1. Ag2SeSnTe2 [Cmc2_1], Sn monovacancy: HSE06 acceptor ionization energy (0/−1) 0.26 eV, (0/−1) acceptor level below the conduction band 0.28 eV
2. Ag3AsF12 [P-1]: r2SCAN V_zz at the As nucleus -3.76 ×10²¹ V/m², EFG asymmetry (As) 0.86, abs(C_Q) for As 28.3 MHz, max. NQR freq. (As) 15.8 MHz
3. AgCoF6 [P-1]: r2SCAN+U+rVV10 average Bader volume per Ag atom 13.1 Å³, average Bader volume per Co atom 7.3 Å³, average Bader volume per F atom 13.3 Å³
4. MoO6Sr3 [P2_1/c], hole carriers: r2SCAN+SOC (remark: The holes are so heavy that they may hop rather than move in bands, which the calculation assumes) Seebeck coefficient (1e+18 cm⁻³ doping, 900 K) 842 μV K⁻¹, Seebeck coefficient (1e+19 cm⁻³ doping, 900 K) 644 μV K⁻¹, Seebeck coefficient (1e+20 cm⁻³ doping, 900 K) 445 μV K⁻¹, Seebeck coefficient (1e+21 cm⁻³ doping, 900 K) 246 μV K⁻¹
5. LuO4Sb [I4_1/amd], on the lattice of LuVO4: r2SCAN bulk elastic modulus 224 GPa
6. MgHg2Cl6 [P-1]: HSE06 calculated bandgap energy 3.8 eV
7. BiCuS [P1]: r2SCAN+SOC (remark: The undoped crystal's own electrons and holes change the coefficient by 10 μV/K or more up to 10²¹ per cm³ at 300 K, up to 10²¹ at 600 K and up to 10²¹ at 900 K, and the second set's often at heavier doping and lower temperature too. Those values, of which some even have their sign reversed, hang on the overlap, and on giving electrons and holes the same relaxation time. r2SCAN can close a real gap. HSE06 gives these bands no gap) ratio of electrical conductivity to relaxation time at 300 K without doping 38 ×10¹⁸ per Ω m s, ratio of electrical conductivity to relaxation time at 600 K without doping 41 ×10¹⁸ per Ω m s, ratio of electrical conductivity to relaxation time at 900 K without doping 46 ×10¹⁸ per Ω m s
8. Br3ClPtRb2 [Amm2]: r2SCAN+rVV10 shifted to the HSE06 gap n_a(589 nm) 1.68, refractive index along the b axis at 589 nm 1.91, index of refraction along c at a wavelength of 589 nm 1.87